First-principles data

Ag₇Cu (No. 166) was studied in DFT-r2SCAN, where its permittivity at 633 nm (ε1) equals -16 and its permittivity at 633 nm (ε2) equals 1.6. Within DFT-r2SCAN, AgGa₂Nb (No. 123) is found to have a mean interband ε2 from 800 to 2500 nm of 15. Within r2SCAN with HSE06 band edges, the Alᵢ defect in β-aluminium fluoride is found to have a unpaired electrons (charge +3) of 0.00, a unpaired electrons (charge +1) of 0.00 and a unpaired electrons (charge 0) of 1. InY₅ (No. 123) was studied in DFT-r2SCAN, where its nearest neighbours (Y–In) equals 3.27 Å and its nearest neighbours (Y–Y) equals 3.53 Å. Within DFT-r2SCAN, Al₈GeIr₂ (No. 12) (remark: metallic, and in good metals electrons carry most of the heat) is found to have a bulk over shear modulus of 1.69, a longitudinal sound speed of 6.09 km/s, a transverse sound speed of 3.51 km/s, a mean sound speed of 3.89 km/s, a Debye temperature of 465 K and a minimum lattice thermal conductivity of 1.2 W/(m K). CaO₂Sn (No. 59) was studied in mBEEF, where its mean electron mass equals 0.42 m_e. Within r2SCAN+rVV10, amorphous Al₀.₅₄Ca₀.₃Si₀.₁₆O₀.₇₄₅N₀.₄₅₇ (remark: a learned potential made the glass) is found to have a density of 2.94 g/cm³. GaPdV₆ (No. 200) (spin polarisation off) was studied in DFT-r2SCAN, where its density equals 7.39 g/cm³, its cohesive energy equals 4.56 eV/atom and its states at Fermi level equals 1.611 per eV per atom. Within r2SCAN+D4, the (0001) face of As₂Te₃ (arsenic tritelluride) (No. 161) is found to have a surface energy of 0.17 J/m2. Within DFT-r2SCAN, Y3Ag2In9 (Immm) is found to have an absorption of a small sphere in water (400 to 700 nm) of 11 μm²/μm³ and an absorption of a small sphere in water (700 to 1350 nm) of 3.9 μm²/μm³. Within r2SCAN + SOC, ZrFeAs (I4/mmm) is found to have an orbital moments (spins along c, Zr) of -0.002 μB and an orbital moments (spins along c, Fe) of 0.055 μB. rock-salt NdTe (100)/rhombohedral BaGeF₆ (101̄0) was studied in r2SCAN+rVV10 (remark: this method failed a lab check: work of separation), where its work of separation equals 0.28 J/m². Zr2Si2TeS (P4mm) was studied in DFT-r2SCAN, where its states at the Fermi level equals 0.12 per eV per atom. Within r2SCAN with HSE06 band edges, N on O's site in BiZnO3 (R3) (site 9b at 0.01 0.31 0.88, in equilibrium with the phases into which the crystal would decompose) is found to have a formation energy with Fermi level at valence band top (charge +1) of 4.08 eV and a formation energy with Fermi level at valence band top (charge -1) of 5.91 eV. Within DFT-r2SCAN, Ca₃Ge₃Pt₂ (No. 63) is found to have a colour CIELAB (L*) of 72, a colour CIELAB (a*) of -1, a colour CIELAB (b*) of -1 and a colour CIELAB (C*) of 2. Within r2SCAN+U, BaCoO₆Te (No. 5) is found to have a net moment of 0.00 μB/atom.